We ran r²SCAN on Zr5As3P in P6_3/mcm and found that its crystallographic density D_x is 7.10 g/cc, its signed distance to the hull of all other phases (positive above) is 130 meV/atom, its cohesive energy (E_coh) is 5.70 eV per atom and its DOS(E_F) is 0.52 per eV per atom.